{"formula": "intermetallic YRhPtAu", "sg": "Pmmm, No. 47", "xc": "PBEsol+DMFT", "electronic heat capacity coefficient γ [mJ/(mol K²)]": 7.316}
{"formula": "RuRh2Pt6", "sg": "C2/m", "xc": "r²SCAN", "energy above hull [meV/atom]": 24, "cohesive energy [eV/atom]": 5.70, "states at Fermi level [per eV per atom]": 1.45, "unenhanced Sommerfeld coefficient [mJ/(mol K²)]": 30.69, "density [g/cm³]": 18.45, "formation energy with spin-orbit coupling [eV/atom]": -0.006}
{"formula": "intermetallic Pd3Ag13", "sg": "Amm2, No. 38", "xc": "r²SCAN", "energy above hull [meV/atom]": 5, "cohesive energy [eV/atom]": 3.15, "states at Fermi level [per eV per atom]": 0.27, "unenhanced Sommerfeld coefficient [mJ/(mol K²)]": 10.1, "density [g/cm³]": 10.67}
{"formula": "ZrV3C4 (zirconium vanadium carbide)", "sg": "Pm-3m, No. 221", "xc": "PBEsol+DMFT", "electronic heat capacity coefficient γ [mJ/(mol K²)]": 11.960}
{"formula": "intermetallic LiSr4Tl3", "sg": "R-3m, No. 166", "xc": "r²SCAN", "energy above hull [meV/atom]": 2, "cohesive energy [eV/atom]": 2.29, "states at Fermi level [per eV per atom]": 0.49, "unenhanced Sommerfeld coefficient [mJ/(mol K²)]": 9.28, "density [g/cm³]": 5.90, "formation energy with spin-orbit coupling [eV/atom]": -0.458}
{"formula": "PrCoGe2 (praseodymium cobalt germanide)", "sg": "Cmcm, No. 63", "xc": "r²SCAN", "energy above hull [meV/atom]": 0.0, "states at Fermi level [per eV per atom]": 0.37, "unenhanced Sommerfeld coefficient [mJ/(mol K²)]": 3.52, "density [g/cm³]": 7.62, "net moment without 4f moments [μB per formula unit]": 0.00}
{"formula": "La6PSe5", "sg": "C2/m, No. 12", "xc": "r²SCAN+rVV10", "energy above hull [meV/atom]": 0.0, "cohesive energy [eV/atom]": 5.77, "states at Fermi level [per eV per atom]": 0.51, "unenhanced Sommerfeld coefficient [mJ/(mol K²)]": 14.4, "density [g/cm³]": 6.22}
{"formula": "MnP2O6", "sg": "C2/c, No. 15", "xc": "r²SCAN+U", "isochoric heat capacity (50 K) [J/(mol K)]": 24.3, "isochoric heat capacity (100 K) [J/(mol K)]": 61.2, "isochoric heat capacity (200 K) [J/(mol K)]": 112.5, "isochoric heat capacity (298 K) [J/(mol K)]": 144.0, "isochoric heat capacity (600 K) [J/(mol K)]": 190.8, "isochoric heat capacity (1000 K) [J/(mol K)]": 210.6}
{"formula": "ordered Hg0.5Zn0.5Se2C2N2", "sg": "I-4, No. 82", "xc": "r²SCAN", "vibrational entropy (50 K) [J/(mol K)]": 45.5, "vibrational entropy (100 K) [J/(mol K)]": 94.5, "vibrational entropy (200 K) [J/(mol K)]": 166.6, "vibrational entropy (298 K) [J/(mol K)]": 218.4, "vibrational entropy (600 K) [J/(mol K)]": 319.9, "vibrational entropy (1000 K) [J/(mol K)]": 401.1}
{"formula": "YPd2Si2 (yttrium palladium silicide)", "sg": "I4/mmm, No. 139", "xc": "GGA-PBEsol", "lowest optical phonon at the zone centre (negative if imaginary) [cm⁻¹]": 109.9, "mean linear thermal expansion coefficient at 300 K [10⁻⁶/K]": 10.55, "mean Grüneisen parameter at 300 K": 1.960, "heat capacity at constant pressure at 300 K [J/(mol K)]": 117.40, "entropy at 298.15 K [J/(mol K)]": 153.00}
{"formula": "intermetallic Sr2MgNi3Sn4", "sg": "P-4m2, No. 115", "xc": "r²SCAN", "energy above hull [meV/atom]": 75, "cohesive energy [eV/atom]": 3.62, "states at Fermi level [per eV per atom]": 0.51, "unenhanced Sommerfeld coefficient [mJ/(mol K²)]": 11.9, "density [g/cm³]": 6.39, "formation energy with spin-orbit coupling [eV/atom]": -0.395}
{"formula": "chalcopyrite BeSiAs2", "sg": "I-42d, No. 122", "xc": "r²SCAN", "mean linear thermal expansion coefficient at 300 K [10⁻⁶/K]": 5.073, "mean Grüneisen parameter at 300 K": 0.719, "heat capacity at constant pressure at 300 K [J/(mol K)]": 81.76, "entropy at 298.15 K [J/(mol K)]": 89.88}
{"formula": "Ba2Au3AlSn4", "sg": "P-4m2", "xc": "r²SCAN", "energy above hull [meV/atom]": 42, "cohesive energy [eV/atom]": 3.69, "states at Fermi level [per eV per atom]": 0.37, "unenhanced Sommerfeld coefficient [mJ/(mol K²)]": 8.6, "density [g/cm³]": 8.66, "formation energy with spin-orbit coupling [eV/atom]": -0.605}
{"formula": "CaPaV2O8 (calcium protactinium vanadium oxide)", "sg": "I-4m2, No. 119", "xc": "r²SCAN", "energy above hull [meV/atom]": 22, "cohesive energy [eV/atom]": 6.53, "states at Fermi level [per eV per atom]": 0.31, "unenhanced Sommerfeld coefficient [mJ/(mol K²)]": 8.8, "density [g/cm³]": 5.13, "formation energy with spin-orbit coupling [eV/atom]": -3.158}
{"formula": "Sr3RhTi2O9", "sg": "P-3m1", "xc": "r²SCAN", "energy above hull [meV/atom]": 0.0, "cohesive energy [eV/atom]": 5.98, "states at Fermi level [per eV per atom]": 0.27, "unenhanced Sommerfeld coefficient [mJ/(mol K²)]": 9.6, "density [g/cm³]": 5.61}
{"formula": "intermetallic TaNi4Cu", "sg": "F-43m, No. 216", "xc": "r²SCAN", "energy above hull [meV/atom]": 40, "cohesive energy [eV/atom]": 5.26, "states at Fermi level [per eV per atom]": 0.62, "unenhanced Sommerfeld coefficient [mJ/(mol K²)]": 8.82, "density [g/cm³]": 11.31, "formation energy with spin-orbit coupling [eV/atom]": -0.187}
{"formula": "Cs2MoBrCl5", "sg": "I4mm", "xc": "r²SCAN+U+rVV10", "vibrational entropy (50 K) [J/(mol K)]": 71.1, "vibrational entropy (100 K) [J/(mol K)]": 162.9, "vibrational entropy (200 K) [J/(mol K)]": 289.8, "vibrational entropy (298 K) [J/(mol K)]": 373.5, "vibrational entropy (600 K) [J/(mol K)]": 525.6, "vibrational entropy (1000 K) [J/(mol K)]": 639.9}
{"formula": "intermetallic Mg3Ga", "sg": "Pm-3m, No. 221", "xc": "r²SCAN, harmonic", "ratio of the lowest phonon gap's upper edge to its lower (1 if there is no gap) by r2SCAN": 1, "zero-point energy by r2SCAN [meV per atom]": 31.3, "vibrational entropy at 298 K by r2SCAN [J/(mol K)]": 133.6}
{"formula": "Sc5Ni2Ge (scandium nickel germanide)", "sg": "I4/mcm, No. 140", "xc": "r²SCAN", "energy above hull [meV/atom]": 34, "cohesive energy [eV/atom]": 4.68, "states at Fermi level [per eV per atom]": 0.96, "unenhanced Sommerfeld coefficient [mJ/(mol K²)]": 18.08, "density [g/cm³]": 4.60}
{"formula": "intermetallic Ti5Ni4Ir", "sg": "P4/mmm, No. 123", "xc": "r²SCAN", "energy above hull [meV/atom]": 67, "cohesive energy [eV/atom]": 5.38, "states at Fermi level [per eV per atom]": 0.78, "unenhanced Sommerfeld coefficient [mJ/(mol K²)]": 18.3, "density [g/cm³]": 8.04, "formation energy with spin-orbit coupling [eV/atom]": -0.460}
{"formula": "La7GeBi2N2", "sg": "I4/mmm, No. 139", "xc": "r²SCAN+rVV10", "energy above hull [meV/atom]": 30, "cohesive energy [eV/atom]": 5.20, "states at Fermi level [per eV per atom]": 0.75, "unenhanced Sommerfeld coefficient [mJ/(mol K²)]": 21.4, "density [g/cm³]": 7.42, "formation energy with spin-orbit coupling [eV/atom]": -1.165}
{"formula": "Ba2SrNb5O15 (barium strontium niobium oxide)", "sg": "P4/mbm, No. 127", "xc": "r²SCAN", "energy above hull [meV/atom]": 0.0, "cohesive energy [eV/atom]": 6.64, "states at Fermi level [per eV per atom]": 0.11, "unenhanced Sommerfeld coefficient [mJ/(mol K²)]": 6.2, "density [g/cm³]": 5.63}
{"formula": "Y2Ni3Si5", "sg": "Ibam", "xc": "r²SCAN, harmonic, at constant volume", "harmonic heat capacity at 298 K by r2SCAN [J/(mol K)]": 219}
{"formula": "Sr3CaMnO6 (strontium calcium manganese oxide)", "sg": "R-3c, No. 167", "xc": "r²SCAN+U", "isochoric heat capacity (50 K) [J/(mol K)]": 32, "isochoric heat capacity (100 K) [J/(mol K)]": 97, "isochoric heat capacity (200 K) [J/(mol K)]": 185, "isochoric heat capacity (298 K) [J/(mol K)]": 224, "isochoric heat capacity (600 K) [J/(mol K)]": 261, "isochoric heat capacity (1000 K) [J/(mol K)]": 270}
{"formula": "Mn12O5F19", "sg": "P1, No. 1", "xc": "r²SCAN+U", "energy above hull [meV/atom]": 56, "states at Fermi level [per eV per atom]": 0.13, "unenhanced Sommerfeld coefficient [mJ/(mol K²)]": 10.8, "density [g/cm³]": 4.21}
{"formula": "NiPdAg4", "sg": "Pmmm", "xc": "PBEsol+DMFT", "electronic heat capacity coefficient γ [mJ/(mol K²)]": 10.938}
{"formula": "Fe3Si2 (iron silicide)", "sg": "R-3m, No. 166", "xc": "PBEsol+DMFT", "electronic heat capacity coefficient γ [mJ/(mol K²)]": 57.10}
{"formula": "intermetallic MgZrNi", "sg": "P-62m, No. 189", "xc": "PBEsol+DMFT", "electronic heat capacity coefficient γ [mJ/(mol K²)]": 5.847}
{"formula": "Na3Cr3NbS8 (sodium chromium niobium sulfide)", "sg": "R-3m, No. 166", "xc": "r²SCAN", "energy above hull [meV/atom]": 47, "cohesive energy [eV/atom]": 4.13, "states at Fermi level [per eV per atom]": 0.18, "unenhanced Sommerfeld coefficient [mJ/(mol K²)]": 6.3, "density [g/cm³]": 3.35}
{"formula": "intermetallic Zr2MoAu", "sg": "P4/mmm, No. 123", "case": "+2.25% shear, axes [100] and [001]", "xc": "PBEsol+DMFT", "electronic heat capacity coefficient γ [mJ/(mol K²)]": 7.000}
{"formula": "Cd3SnSe4 (cadmium tin selenide)", "sg": "Pm-3m, No. 221", "xc": "PET-OMAD-S (machine-learned potential)", "mean linear thermal expansion coefficient at 300 K [10⁻⁶/K]": 17.27, "mean Grüneisen parameter at 300 K": 1.864, "heat capacity at constant pressure at 300 K [J/(mol K)]": 201.20, "entropy at 298.15 K [J/(mol K)]": 363.60}
{"formula": "BaAsF5", "sg": "Pbcm", "xc": "r²SCAN", "vibrational entropy (50 K) [J/(mol K)]": 27.3, "vibrational entropy (100 K) [J/(mol K)]": 74.2, "vibrational entropy (200 K) [J/(mol K)]": 153.3, "vibrational entropy (298 K) [J/(mol K)]": 211.4, "vibrational entropy (600 K) [J/(mol K)]": 325.5, "vibrational entropy (1000 K) [J/(mol K)]": 412.3}